Compound & Space group & Functional & Volume of the unit cell (Z = 2) [Å³] \\
\hline
Ta1 W2 & I4/mmm & DFT-LDA & 95.19 \\